LaPdGe2 (space group Cmcm) by r2SCAN meta-GGA -> net magnetic moment 0.00 μB per formula unit